DFT results

compound	symmetry	functional	enthalpy of formation [eV/atom]
Ni<sub>9</sub>AlGe<sub>2</sub>	P4/mmm	r2SCAN meta-GGA	-0.30
Ta<sub>2</sub>Ir<sub>2</sub>Al	P4/mbm	GGA-PBEsol	-0.44